Calculated properties

| formula | symmetry | method | result |
|---|---|---|---|
| MoNaCl$_{6}$ | P4$_{2}$/m, tetragonal | r2SCAN+U+rVV10 | electron effective mass m* 4.30 m_e |
| YTiB4 | Immm | PBEsol | average volume per atom 10 A^3/atom |